{"formula": "Zr3Co8Pt", "sg": "R3m, rhombohedral", "xc": "r²SCAN", "formation energy from the elements [eV per atom]": -0.29}
{"formula": "IrCr2SbO8", "sg": "Cmmm, orthorhombic", "case": "under uniaxial strain of -1.5% in the [001] direction", "xc": "r²SCAN", "remark": "doubtful", "maximum distance from Cr to its first-shell neighbors [Å]": 1.964, "average lateral strain [%]": 0.469}
{"formula": "Y2MnCoSi2", "sg": "P2_1/m, monoclinic", "xc": "r²SCAN", "largest atomic magnetic moment [μ_B]": 3.66, "μ0M [T]": 0.00, "magnitude of the spin polarization at the Fermi level [%]": 0.00, "magnetic energy difference ΔE = E_other − EFM (lowest-energy other order) [meV per magnetic atom]": -39}
{"formula": "LiSnS2", "sg": "R-3m", "case": "(11-20) surface, 9.4 Å film", "xc": "PBEsol", "vacuum work function [eV]": 4.58}
{"formula": "C14H14Cl2HgN2O", "sg": "P-1, triclinic", "xc": "r²SCAN+D3(BJ)", "remark": "doubtful", "electron effective mass [m_0]": 3.14}
{"formula": "Ba(NH3)2(BH4)2", "sg": "Pnc2, orthorhombic", "xc": "HSE06", "calculated energy band gap [eV]": 6.96}
{"formula": "β-Ga2O3", "sg": "C2/m", "case": "N on O's site next to Si on Ga's site", "xc": "PBE0", "pairing energy for N_O^+ + Si_Ga^+ ⇌ (N_O-Si_Ga)^2+ (positive means attraction) [eV]": -0.76, "pairing energy for N_O^0 + Si_Ga^+ ⇌ (N_O-Si_Ga)^+ (positive means attraction) [eV]": -0.10, "pairing energy for N_O^- + Si_Ga^+ ⇌ (N_O-Si_Ga)^0 (positive means attraction) [eV]": 0.47}
{"formula": "Cs3K2YF9", "sg": "P-3m1, trigonal", "xc": "r²SCAN", "mean atomic volume [A^3/atom]": 22.0}
{"formula": "YCu3S3", "sg": "P-31m, trigonal", "xc": "r²SCAN with spin–orbit coupling", "valence-band spin splitting [meV]": 0.00, "linear spin-splitting coefficient for holes [eV Å]": 0.00, "SOC-induced conduction-band spin splitting [meV]": 0.00, "linear spin-splitting coefficient of the conduction band [eV Å]": 0.00}
{"formula": "Sc2CoNiIn4", "sg": "Amm2, orthorhombic", "xc": "r²SCAN", "mean net atomic charge of Sc from Bader analysis [e]": 1.52, "mean net atomic charge of Co from Bader analysis [e]": -0.88, "mean net atomic charge of Ni from Bader analysis [e]": -0.95, "mean net atomic charge of In from Bader analysis [e]": -0.30}
{"formula": "RbBe2InCl6", "sg": "C2/c, monoclinic", "xc": "r²SCAN+rVV10", "mean net atomic charge of Rb from Bader analysis [e]": 0.87, "mean net atomic charge of Be from Bader analysis [e]": 1.72, "mean net atomic charge of In from Bader analysis [e]": 0.84, "mean net atomic charge of Cl from Bader analysis [e]": -0.86}
{"formula": "RbNaCoMnSe3", "sg": "P2_1/c, monoclinic", "xc": "r²SCAN", "remark": "the magnetic order is undecided", "largest atomic magnetic moment [μ_B]": 4.09, "μ0M [T]": 0.13, "magnetic energy difference ΔE = E_other − EFM (lowest-energy other order) [meV per magnetic atom]": -180}
{"formula": "Mg4Zn4TeSe7", "sg": "Pm, monoclinic", "xc": "PBEsol", "formation energy from the elements [eV per atom]": -0.89}
{"formula": "Ca2AlSbO6", "sg": "Fm-3m, cubic", "xc": "PBEsol", "remark": "without LO-TO splitting", "top zone-centre optical mode [cm-1]": 877}
{"formula": "KPd2P2", "sg": "C2/m", "xc": "r²SCAN", "reflectance (λ = 450 nm) [%]": 41, "reflectance (λ = 550 nm) [%]": 41, "reflectance (λ = 633 nm) [%]": 36, "reflectance (λ = 650 nm) [%]": 34}
{"formula": "CuHf3N4", "sg": "Pm-3m, cubic", "xc": "r²SCAN", "electrical resistivity at 300 K [μΩ-cm]": 15.2}
{"formula": "Rb3MnNp2Te6", "sg": "C2/m", "xc": "r²SCAN+rVV10", "N(EF) [per eV per atom]": 0.23}
{"formula": "Rb2KAu3Bi2", "sg": "R-3m, rhombohedral", "case": "[0001], [11-20] shear strain component = +4.5%", "xc": "PET-OMat-S (machine-learned potential)", "E_strained − E_unstrained [meV/atom]": 1.436, "shear stress [GPa]": 0.275}
{"formula": "hexagonal gallium nitride", "case": "Li incorporated on the Ga sublattice (Li_Ga)", "xc": "HSE06", "remark": "shallow levels aren't counted", "most positive stable charge state [e]": 1, "lowest stable charge state q_min [e]": -2}
{"formula": "lithium hexafluoroaurate", "sg": "R-3, rhombohedral", "xc": "r²SCAN", "electron effective mass [m_0]": 9.60}
{"formula": "LaSbTe", "sg": "P4/nmm", "xc": "r²SCAN+rVV10", "reflection dip wavelength λ_dip [nm]": 590, "R at the reflectance dip [%]": 24}
{"formula": "Rb3Ac2PuS6", "sg": "C2/m, monoclinic", "xc": "r²SCAN+rVV10", "principal EFG component Vzz at the Ac site [×10²¹ V/m²]": 17.3, "electric field gradient asymmetry η at the actinium nucleus": 0.01}
{"formula": "Ag2AsPSe4", "sg": "P1, triclinic", "xc": "r²SCAN+rVV10 and r²SCAN", "remark": "signs depend on the cell's orientation", "piezo constant e11 [C/m2]": -0.23, "piezo constant e12 [C/m2]": -0.04, "piezo constant e13 [C/m2]": -0.07, "piezo constant e14 [C/m2]": 0.01, "piezo constant e15 [C/m2]": 0.01, "piezo constant e16 [C/m2]": 0.01}
{"formula": "Co2Br3Cl", "sg": "Pmm2, orthorhombic", "xc": "r²SCAN+U+rVV10", "formation energy from the elements [eV per atom]": -0.72}